1. Y5Ir3 [P4/ncc]: r2SCAN meta-GGA density of states at the Fermi level with spin-orbit coupling 0.60 per eV per atom, E_coh (SOC) 5.76 eV/atom
2. Ba₄PS₂ [Cmcm, orthorhombic]: r2SCAN+rVV10 number of interstitial electrons per formula unit 0.14